Calculated properties

| compound | symmetry | theory | result |
|---|---|---|---|
| monoclinic Fe8Co2Ga | C2/m | DFT (r2SCAN) | volume of the unit cell (Z = 2) 258.9 Å³ |
| trigonal CNb2 | P-3m1 | PET-MAD-S 1.6 (machine-learned potential) | volume of the unit cell (Z = 1) 42.54 Å³ |
| tetragonal ordered Hg0.8Zn0.2Te0.2Se0.8 | I-4m2 | r²SCAN+rVV10 | volume of the unit cell 572.8 Å³; number of atoms in the cell 20 |
| Y2Si3O3N4 melilite | - | DFT (r2SCAN) | volume of the unit cell (Z = 2) 282.5 Å³ |
| cubic TiIn6 | Fm-3m | DFT (LDA) | volume of the unit cell (28 atoms) 641.7 Å³ |
| Lu2N | P-3m1 | SevenNet-l3i5 (machine-learned potential) | volume of the unit cell 56.12 Å³; number of atoms in the cell 3 |
| orthorhombic YNbO4 | Cmmm | MACE-MPA-0 (machine-learned potential) | volume of the unit cell (12 atoms) 165.2 Å³; volume per atom 13.76 Å³ |
| tetragonal TlY2Th2O6 | I4/mmm | DFT (r2SCAN) | volume of the unit cell (22 atoms) 377.7 Å³ |
| K2CrO4 | Pnma | DFT (PBE) | volume of the unit cell 497.6 Å³; number of atoms in the cell 28 |
| cubic TaPtAl | F-43m | PET-MAD-S 1.6 (machine-learned potential) | volume of the unit cell 221.1 Å³; number of formula units Z 4 |
| rhombohedral ordered In0.8Al0.2Sb | R3m | rev-vdW-DF2 | volume of the unit cell (hexagonal axes, 30 atoms) 1060 Å³ |
| Cu2InBTe2Se2 | P1 | PET-MAD-S 1.6 (machine-learned potential) | volume of the unit cell 184.5 Å³; number of formula units Z 1 |
| Cr6O | P-31m | hybrid DFT (HSE06) | volume of the unit cell 73.70 Å³; number of formula units Z 1 |
| MgRh2Zn2 | P4/mbm | r²SCAN+SOC | volume of the unit cell 145.4 Å³; number of formula units Z 2; volume per atom 14.54 Å³ |
| rhombohedral Cu2Co3MoO8 | R-3m | PBE+U | volume of the unit cell (hexagonal axes) 464.9 Å³; number of formula units Z 3 |
| monoclinic NaAgLi2H8N4 | C2 | PET-MAD-S 1.6 (machine-learned potential) | volume of the unit cell (Z = 2) 314.1 Å³ |